When SrGaSiH (P3m1, no. 156) is calculated with PBEsol, the mean coefficient of linear thermal expansion at T = 300 K is 13.33 10⁻⁶/K, the Gruneisen gamma at 300 K is 1.177, the constant-pressure heat capacity at 300 K is 76.00 J/(mol K) and the standard entropy at 298.15 K is 101.12 J/(mol K).
We ran PBE on rock-salt rubidium hydride (RbH) (remark: doubtful) and found that its mean coefficient of linear thermal expansion at T = 300 K is 42.36 10⁻⁶/K, its Gruneisen gamma at 300 K is 1.220, its constant-pressure heat capacity at 300 K is 41.72 J/(mol K) and its standard entropy at 298.15 K is 64.60 J/(mol K).